SnSi₃ [P3m1], -1.6% isotropic strain within the (0001) plane by WC => calculated band gap 0.0 eV
TaN [I4/mcm] by r2SCAN meta-GGA => density 11.68 g/cm³, cohesive energy 7.23 eV/atom, states at Fermi level 0.352 per eV per atom; vs experimental value: TaN (hexagonal, P-62m): cohesive energy = 7.8 eV per atom (atomization enthalpy at 298 K, thermochemical cycle); TaN (phase not stated): density = 13800 kg/m³, or 13.8 g/cm³
wurtzite CdTe, +1.6% isotropic strain within the (0001) plane by DFT (PBE) => lowest optical phonon at the zone centre (negative if imaginary) 27.77 cm⁻¹
InGa7As7Se [P1], close pair by DFT (PBEsol) => lattice constant a 7.792 Å, lattice constant b 8.109 Å, lattice constant c 12.63 Å, shortest distance between the two Se atoms 3.798 Å